First-principles data

I1 In1 in Cmcm, No. 63, geometry optimized at the r²SCAN+rVV10 level; r2SCAN+rVV10 with independent particles and r2SCAN+rVV10's gap, where absorption reaches 1 per μm (remark: by direct transitions alone, 0.24 eV above the indirect gap); computed optical gap 1.47 eV
Cs2 Hg1 S8 Sn3 in P2₁2₁2₁, No. 19, geometry optimized at the r²SCAN+rVV10 level; r2SCAN+rVV10 with independent particles and HSE06's gap, where absorption reaches 1 per μm; computed optical gap 2.65 eV; vs measured: band gap 2.72 eV (orthorhombic)